DFT results

## monoclinic Mg2AlTaN4 [Pc, #7]
r2SCAN results
hydrostatic piezoelectric charge coefficient: 3.9 pC/N
maximum shear piezoelectric coefficient: 15.9 pC/N
max. thickness-shear k²: 14.0 %
figure of merit for sensing in a substrate-clamped film: 12.9 GV/m